First-principles data

monoclinic Ba₆Se₃TeS₂ (space group C2/m) by hybrid DFT (HSE06) => average nearest-neighbor distance around Te (CN = 6) 3.416 Å, average nearest-neighbor distance around S (CN = 6) 3.268 Å
triclinic Cd₂B₂O₅ (space group P1̄), substitutional N on the O site, 2i site, fractional coordinates 0.48, 0.15, 0.7, growth regime where this defect forms most readily by r2SCAN with HSE06 band edges => midgap formation energy 2.81 eV
tetragonal BiOCl, Bi vacancy by r2SCAN+rVV10 with HSE06 band edges (remark: further charges may be stable) => (+/3-) thermodynamic transition level above the valence band edge 1.09 eV, (+/3-) thermodynamic transition level below the conduction band edge 2.49 eV
trigonal MgBiF₆ (space group P3̄1c) by DFT (r2SCAN) => convex hull distance ΔE_hull 74 meV/atom, cohesive energy per atom 3.92 eV atom⁻¹, crystal density 5.17 g/cm3, E_form (SOC) -2.689 eV atom⁻¹